Computed values

rhombohedral Sc₄GeS₃ (space group No. 166), spin-orbit: if heavy by r²SCAN => logarithmic average phonon frequency ω_log 18.5 meV, r2SCAN London penetration depth λ_L in the clean limit, including any SOC correction 65 nm, clean-limit coherence length (r2SCAN, with any SOC correction) 318 nm, relative width of the superconducting gap distribution on the Fermi surface in r2SCAN, with any spin-orbit coupling correction 95 %, electron–phonon coupling constant times mean square phonon energy (r2SCAN, including any spin–orbit correction) 251 meV²